Calculated properties

| Crystal | Symmetry | Case | Functional | Largest principal value of the PBEsol BTE lattice thermal conductivity tensor at room temperature [W/mK] | Average lattice thermal conductivity of the isotopically pure crystal at room temperature (BTE, PBEsol) [W/mK] | Relative contribution of four-phonon processes to the scattering of heat-carrying modes at room temperature, from the Boltzmann transport equation with the PBEsol functional [%] | Mean free path at which the normalised cumulative κph reaches 0.5 at room temperature in PBEsol BTE calculations [nm] | PBEsol lattice thermal conductivity κa at room temperature from the Peierls–Boltzmann equation [W/mK] | Lattice thermal conductivity along the b axis at room temperature from the Boltzmann transport equation with PBEsol [W/mK] |
|---|---|---|---|---|---|---|---|---|---|
| rhombohedral Be10O7N2 | #160 | temperature: 300, grain: 20 | PBEsol | 132.73 | 108.15 | 3.8 | 54.5 | 132.73 | 132.73 |